First-principles data

1. C$_{2}$H$_{6}$N$_{2}$S (P-1): r2SCAN+rVV10 conduction-band density-of-states effective mass 3.8 mₑ, 300 K effective density of conduction-band states N$_{C}$ 1.8e+20 per cm³, ΔE to next CB 0.08 eV, hole mass 4.0 mₑ, hole density-of-states effective mass 5.5 mₑ, effective density of states in the valence band at room temperature 3.2e+20 per cm³
2. TaCu$_{2}$Zn intermetallic (P4/mmm): r2SCAN bare intraband plasma frequency ħω_p 7.08 eV, minimum unscreened ħω_p over polarizations 5.93 eV, lowest volume plasmon energy E$_{p}$ 16.40 eV, LSPR quality factor −ε′/ε″ (λ = 633 nm) 0.89, solar absorptance of an opaque sample 33 %, daylight transmittance of a 10 nm film 50 %